DFT results

With MS2, we obtain for Na2CdS2 [P3m1] a volume of the conventional unit cell of 110.5 Å³ and a number of formula units Z of 1. Calculations on molybdenum iron boride [P4/mbm] with DFT-LDA yield a volume of the conventional unit cell (10 atoms) of 99.90 Å³.